1. ScTi2PtN in I4/mcm, #140, neutral vacant platinum site, 30-site supercell, all Δμ = 0 relative to the elemental phases: HSE06 (remark: doubtful: it includes the strain energy of another functional's geometry) formation energy E_f 4.8 eV